Calculated properties

I4/mmm Pa(110) on R-3m Sb(0001) by r2SCAN+rVV10 -> W_sep 1.47 J m⁻², minimum distance across the interface d_min 3.02 angstrom, junction contact potential -0.66 eV
Mg3InTi12N12S6 (P-31m), (0001) surface, slab: large by RPBE -> adsorption energy of atomic hydrogen at the GGA-RPBE level 0.87 eV, RPBE-calculated adsorption energy E_ads for OH 0.10 eV, ΔE_H* − ΔE_OH* from RPBE 0.77 eV
K₂MnSe₂ (#72) by PBEsol (remark: not the ground state) -> total magnetic moment per atom 1.00 μB per atom
BaCuRuF7 (Cc) by r2SCAN -> μ_0M 0.17 T